At the r²SCAN level, Ag2S6TeV3 [Amm2] shows a free-carrier plasma energy without interband screening of 1.46 eV, a minimum Drude plasma frequency over polarization directions of 0.78 eV, a lowest plasmon energy ħω_pl of 20.07 eV, a total solar absorptance of an opaque surface of 60 %, a T_vis of a 10 nm film of 32 % and an energy width ΔE of the hyperbolic window of 0.00 eV.

According to r²SCAN, Au2IrMg5 [Pbam] has a free-carrier plasma energy without interband screening of 4.54 eV, a minimum Drude plasma frequency over polarization directions of 4.01 eV, a lowest plasmon energy ħω_pl of 11.12 eV, a plasmonic FOM (−Re ε/Im ε) at 633 nm of 0.62, a total solar absorptance of an opaque surface of 29 % and a T_vis of a 10 nm film of 22 %.

According to r²SCAN, InPd2Sn2 [Pmmn] has a free-carrier plasma energy without interband screening of 5.48 eV, a minimum Drude plasma frequency over polarization directions of 4.31 eV, a lowest plasmon energy ħω_pl of 12.33 eV, a plasmonic FOM (−Re ε/Im ε) at 633 nm of 0.45, a total solar absorptance of an opaque surface of 33 % and a T_vis of a 10 nm film of 20 %.

According to r²SCAN, SiV3Zr2 [P6_3/mmc] has a free-carrier plasma energy without interband screening of 2.30 eV, a lowest plasmon energy ħω_pl of 18.06 eV, a plasmonic FOM (−Re ε/Im ε) at 633 nm of 0.07, a total solar absorptance of an opaque surface of 40 %, a T_vis of a 10 nm film of 22 % and an avg. Im ε_inter for λ from 800 to 2500 nm of 52.

According to r²SCAN, CaSc3 [P-6m2] has a free-carrier plasma energy without interband screening of 1.72 eV, a minimum Drude plasma frequency over polarization directions of 0.87 eV, a lowest plasmon energy ħω_pl of 11.73 eV, a plasmonic FOM (−Re ε/Im ε) at 633 nm of 0.13, a total solar absorptance of an opaque surface of 42 % and a T_vis of a 10 nm film of 26 %.

According to r2SCAN+rVV10, Sr2NiRhGe2 [Ibam] has a free-carrier plasma energy without interband screening of 3.00 eV, a minimum Drude plasma frequency over polarization directions of 2.70 eV, a lowest plasmon energy ħω_pl of 12.09 eV, a plasmonic FOM (−Re ε/Im ε) at 633 nm of 0.37, a total solar absorptance of an opaque surface of 47 % and a T_vis of a 10 nm film of 44 %.

According to r²SCAN, CaRhPdAs2 [I-4m2] has a free-carrier plasma energy without interband screening of 3.98 eV, a minimum Drude plasma frequency over polarization directions of 3.50 eV, a lowest plasmon energy ħω_pl of 14.17 eV, a plasmonic FOM (−Re ε/Im ε) at 633 nm of 0.09, a total solar absorptance of an opaque surface of 47 % and a T_vis of a 10 nm film of 39 %.

At the r²SCAN level, FeInZr2 [P4/mmm] shows a free-carrier plasma energy without interband screening of 3.39 eV, a lowest plasmon energy ħω_pl of 13.81 eV, a total solar absorptance of an opaque surface of 46 %, a T_vis of a 10 nm film of 18 %, an energy width ΔE of the hyperbolic window of 0.00 eV and an avg. Im ε_inter for λ from 800 to 2500 nm of 26.

According to r²SCAN, ScAgSn [P63mc] has a free-carrier plasma energy without interband screening of 1.83 eV, a minimum Drude plasma frequency over polarization directions of 1.32 eV, a lowest plasmon energy ħω_pl of 12.77 eV, a total solar absorptance of an opaque surface of 49 %, a T_vis of a 10 nm film of 22 % and an energy width ΔE of the hyperbolic window of 0.00 eV.

At the r²SCAN level, Ba2In6Sn3 [P-62m] shows a free-carrier plasma energy without interband screening of 3.51 eV, a minimum Drude plasma frequency over polarization directions of 3.42 eV, a lowest plasmon energy ħω_pl of 10.70 eV, a plasmonic FOM (−Re ε/Im ε) at 633 nm of 0.23, a total solar absorptance of an opaque surface of 34 % and a T_vis of a 10 nm film of 17 %.

At the r²SCAN level, AgAu2Mg8 [C2/m] shows a free-carrier plasma energy without interband screening of 5.77 eV, a minimum Drude plasma frequency over polarization directions of 4.89 eV, a lowest plasmon energy ħω_pl of 10.21 eV, a plasmonic FOM (−Re ε/Im ε) at 633 nm of 1.8, a total solar absorptance of an opaque surface of 17 % and a T_vis of a 10 nm film of 26 %.

At the r2SCAN+rVV10 level, La4PS2Te [P2/m] shows a free-carrier plasma energy without interband screening of 3.26 eV, a minimum Drude plasma frequency over polarization directions of 2.64 eV, a lowest plasmon energy ħω_pl of 1.82 eV, a width of the transparent window on the high-energy side of the plasmon of 0.00 eV, a total solar absorptance of an opaque surface of 55 % and a T_vis of a 10 nm film of 76 %.

At the r²SCAN level, AlAu2Zn [C2/m] shows a free-carrier plasma energy without interband screening of 7.92 eV, a minimum Drude plasma frequency over polarization directions of 7.59 eV, a lowest plasmon energy ħω_pl of 15.28 eV, a plasmonic FOM (−Re ε/Im ε) at 633 nm of 0.64, a total solar absorptance of an opaque surface of 23 % and a T_vis of a 10 nm film of 15 %.

At the r²SCAN level, Fe2SnTa [Fm-3m] shows a free-carrier plasma energy without interband screening of 3.62 eV, a lowest plasmon energy ħω_pl of 19.18 eV, a total solar absorptance of an opaque surface of 48 %, a T_vis of a 10 nm film of 25 % and an avg. Im ε_inter for λ from 800 to 2500 nm of 23.

At the r²SCAN level, Cu2Pd8Sn [C2/m] shows a free-carrier plasma energy without interband screening of 4.14 eV, a minimum Drude plasma frequency over polarization directions of 3.74 eV, a plasmonic FOM (−Re ε/Im ε) at 633 nm of 0.47, a total solar absorptance of an opaque surface of 33 %, a T_vis of a 10 nm film of 25 % and an energy width ΔE of the hyperbolic window of 0.00 eV.

According to r²SCAN, C3S6Ta6Zr [C2/m] has a free-carrier plasma energy without interband screening of 3.02 eV, a minimum Drude plasma frequency over polarization directions of 2.06 eV, a lowest plasmon energy ħω_pl of 22.02 eV, a total solar absorptance of an opaque surface of 50 %, a T_vis of a 10 nm film of 45 % and an energy width ΔE of the hyperbolic window of 0.00 eV.

At the r²SCAN level, In2Ir2PdSnY3 [Amm2] shows a free-carrier plasma energy without interband screening of 3.79 eV, a minimum Drude plasma frequency over polarization directions of 3.04 eV, a lowest plasmon energy ħω_pl of 14.26 eV, a total solar absorptance of an opaque surface of 44 %, a T_vis of a 10 nm film of 27 % and an energy width ΔE of the hyperbolic window of 0.00 eV.

At the r²SCAN level, B8Ru6V7 [P6/m] shows a free-carrier plasma energy without interband screening of 2.38 eV, a minimum Drude plasma frequency over polarization directions of 1.57 eV, a total solar absorptance of an opaque surface of 39 %, a T_vis of a 10 nm film of 13 %, an energy width ΔE of the hyperbolic window of 0.00 eV and an avg. Im ε_inter for λ from 800 to 2500 nm of 49.

At the r²SCAN level, Cu5ScSn2 [P4/mmm] shows a free-carrier plasma energy without interband screening of 4.83 eV, a minimum Drude plasma frequency over polarization directions of 4.50 eV, a lowest plasmon energy ħω_pl of 13.76 eV, a plasmonic FOM (−Re ε/Im ε) at 633 nm of 0.40, a total solar absorptance of an opaque surface of 37 % and a T_vis of a 10 nm film of 21 %.

According to r²SCAN, Fe3InS2Sn [R-3m] has a free-carrier plasma energy without interband screening of 3.09 eV, a minimum Drude plasma frequency over polarization directions of 1.90 eV, a lowest plasmon energy ħω_pl of 17.74 eV, a total solar absorptance of an opaque surface of 51 %, a T_vis of a 10 nm film of 38 % and an energy width ΔE of the hyperbolic window of 0.00 eV.

At the r²SCAN level, Fe2ScTa [P4/mmm] shows a free-carrier plasma energy without interband screening of 2.87 eV, a lowest plasmon energy ħω_pl of 16.39 eV, a total solar absorptance of an opaque surface of 45 %, a T_vis of a 10 nm film of 17 % and an avg. Im ε_inter for λ from 800 to 2500 nm of 32.

According to r²SCAN, Zr2CoZn3 [R-3m] has a free-carrier plasma energy without interband screening of 3.84 eV, a minimum Drude plasma frequency over polarization directions of 3.60 eV, a lowest plasmon energy ħω_pl of 15.10 eV, a plasmonic FOM (−Re ε/Im ε) at 633 nm of 0.31, a total solar absorptance of an opaque surface of 41 % and a T_vis of a 10 nm film of 27 %.

According to r²SCAN, Cu3Pt2 [R-3m] has a free-carrier plasma energy without interband screening of 7.02 eV, a minimum Drude plasma frequency over polarization directions of 5.32 eV, a plasmonic FOM (−Re ε/Im ε) at 633 nm of 0.97, a total solar absorptance of an opaque surface of 27 %, a T_vis of a 10 nm film of 28 % and an energy width ΔE of the hyperbolic window of 0.00 eV.

At the r²SCAN level, BaCu2Ga [Pmmn] shows a free-carrier plasma energy without interband screening of 4.30 eV, a minimum Drude plasma frequency over polarization directions of 2.26 eV, a lowest plasmon energy ħω_pl of 2.87 eV, a width of the transparent window on the high-energy side of the plasmon of 0.00 eV, a plasmonic FOM (−Re ε/Im ε) at 633 nm of 0.39 and a total solar absorptance of an opaque surface of 39 %.